Simulation summary

When Ga2BAlN3P (Pm) is calculated with BLYP, the volume of the conventional unit cell is 96.86 Å³, the number of atoms in the cell is 8 and the volume per atom is 12.11 Å³.
We ran r2SCAN on La3Ni7B2 (R-3m) and found that its volume of the conventional unit cell (hexagonal axes, 36 atoms) is 509.0 Å³ and its volume per atom is 14.14 Å³.
When SiGe3O8 (P1) is calculated with HSE06, the volume of the conventional unit cell is 196.2 Å³ and the number of formula units Z is 1.
When lanthanum titanium trioxide (P3m1) is calculated with PBEsol, the volume of the conventional unit cell is 64.23 Å³ and the number of atoms in the cell is 5.
When RhAsSe (Pmn21) is calculated with r2SCAN+rVV10, the volume of the conventional unit cell is 108.7 Å³, the number of formula units Z is 2 and the volume per atom is 18.11 Å³.
We ran r2SCAN on Mg$_{10}$ZnIn$_{6}$ (P-31m) and found that its volume of the conventional unit cell (17 atoms) is 386.8 Å³ and its volume per atom is 22.75 Å³.
When Na4Sc3AlTe8 (R-3m) is calculated with r2SCAN+rVV10, the volume of the conventional unit cell (hexagonal axes) is 1348 Å³ and the number of formula units Z is 3.
We ran EAM (force field) on Au5Cu (Pmmm) and found that its volume of the conventional unit cell (6 atoms) is 96.81 Å³ and its volume per atom is 16.13 Å³.
When ZrPtS$_{2}$Se$_{2}$ (Pm) is calculated with rev-vdW-DF2, the volume of the conventional unit cell (6 atoms) is 130.8 Å³.
We ran PBEsol on TiNbCoAl$_{5}$ (P4/mmm) and found that its volume of the conventional unit cell (8 atoms) is 118.7 Å³.
When BaLaSbO (P4/nmm) is calculated with r2SCAN+rVV10, the volume of the conventional unit cell (Z = 2) is 229.3 Å³ and the volume per atom is 28.66 Å³.
We ran r2SCAN+rVV10 on CsTbTeCl$_{2}$ (P4/mbm) and found that its volume of the conventional unit cell is 340.0 Å³ and its number of atoms in the cell is 10.